Computed values

crystal & symmetry & measured & method & result \\
\hline
tetragonal WSi₂ & - & standard entropy 63 J/(mol K) (single crystal) & r2SCAN & S_vib(50 K) 2.1 J/(mol K); S_vib(100 K) 12.3 J/(mol K); S_vib(200 K) 40.2 J/(mol K); S_vib(298 K) 63.6 J/(mol K); S_vib(600 K) 111.6 J/(mol K); S_vib(1000 K) 148.8 J/(mol K) \\
tetragonal TiTe₄ & P4/mcc & - & r2SCAN & lowest optical phonon frequency at Γ (imaginary shown as negative) 58.57 cm⁻¹; direction-averaged CLTE at 300 K 15.30 10⁻⁶/K; heat-capacity-weighted average of the mode Grüneisen parameters at 300 K 1.024; constant-pressure heat capacity (Cp) at 300 K 123.40 J/(mol K); S_298.15 210.05 J/(mol K) \\